Calculated properties

- AlSbO₄ (Cmmm), start: r²SCAN: G₀W₀@r2SCAN smallest direct quasiparticle gap from G0W0 on top of r2SCAN 4.70 eV, energy difference between the lowest direct and fundamental quasiparticle gaps (G₀W₀, r²SCAN starting point) 0.00 eV
- Na₂Sc₂SnS₆ (C2/m), start: r²SCAN: G₀W₀@r2SCAN smallest direct quasiparticle gap from G0W0 on top of r2SCAN 3.13 eV, energy difference between the lowest direct and fundamental quasiparticle gaps (G₀W₀, r²SCAN starting point) 0.40 eV
- BiAuO3 (Pbcm), start: r²SCAN: G₀W₀@r2SCAN smallest direct quasiparticle gap from G0W0 on top of r2SCAN 2.30 eV, energy difference between the lowest direct and fundamental quasiparticle gaps (G₀W₀, r²SCAN starting point) 0.39 eV